Computed values

| Formula | Symmetry | System | Theory | Result |
|---|---|---|---|---|
| PbSn2O6 | P42/mnm | - | DFT (r2SCAN) | B0 184 GPa |
| V₃Se₅ | P2₁/m, monoclinic | - | r²SCAN+rVV10 | average volume per atom 20 Å³/atom |
| NbIn2 | P4/mmm | - | rVV10 | average volume per atom 22 Å³/atom |
| Zr₂Ni₃Si₅ | Ibam, orthorhombic | - | DFT (r2SCAN) | elastic stiffness constant C11 229 GPa; elastic stiffness constant C12 173 GPa; elastic stiffness constant C13 145 GPa; elastic stiffness constant C22 283 GPa; elastic stiffness constant C23 99.5 GPa; elastic stiffness constant C33 248 GPa |
| Sr3YbRhO6 | R-3c | at 300 K | DFT (r2SCAN) | phonon frequency at which cumulative κ_lat reaches 50% of the total 65 cm⁻¹; phonon frequency at which cumulative κ_lat reaches 90% of the total 158 cm⁻¹ |
| RbPbPS4 | P212121 | electrons | HSE06 + SOC | thermopower at 900 K for a doping level of 1e+18 cm⁻³ -679 μV K⁻¹; thermopower at 900 K for a doping level of 1e+19 cm⁻³ -481 μV K⁻¹; thermopower at 900 K for a doping level of 1e+20 cm⁻³ -285 μV K⁻¹; thermopower at 900 K for a doping level of 1e+21 cm⁻³ -113 μV K⁻¹ |
| potassium germanyl phosphate | Pna2₁, orthorhombic | point defect N_O, at (0.11, 0.81, 0.53), Wyckoff 4a | r²SCAN with HSE06 band edges | ZPL energy for electron capture by the 0 charge state 3.15 eV; Franck-Condon shift dFC for capture of an electron by a center of charge 0 1.47 eV; mean phonon energy Eph for capture of an electron by the 0 charge state 84 meV; lower bound to the Huang-Rhys S factor for electron capture at a centre in charge state 0 17.6; classical barrier for electron capture by multiphonon emission at a center of charge 0 0.48 eV; emission peak energy for radiative electron capture in charge state 0 1.68 eV |
| Al₂AsP | I-42d, tetragonal | hole-type charge carriers | HSE06 + SOC | thermopower at 300 K for a doping level of 1e+18 cm⁻³ 526 μV K⁻¹; thermopower at 300 K for a doping level of 1e+19 cm⁻³ 332 μV K⁻¹; thermopower at 300 K for a doping level of 1e+20 cm⁻³ 163 μV K⁻¹; thermopower at 300 K for a doping level of 1e+21 cm⁻³ 59 μV K⁻¹ |
| Li₂CrF₆ | P2₁/c, monoclinic | - | r²SCAN+U | T_Curie 6.0 K; T_MFA 8.1 K; Weiss constant θ 8.1 K; magnon bandwidth 3.6 meV; Dsw 7.7 meV Å²; exchange stiffness parameter 0.07 pJ/m |
| wolframite indium niobate | - | - | hybrid DFT (HSE06) | calculated bandgap energy 4.9 eV |
| Lu₃Ga₅O₁₂ garnet | - | - | DFT (r2SCAN) | ΔEf -2.8 eV/atom |
| HfTiMnRh | F-43m, cubic | - | DFT (r2SCAN) | calculated band gap in the presence of spin-orbit coupling 0.00 eV |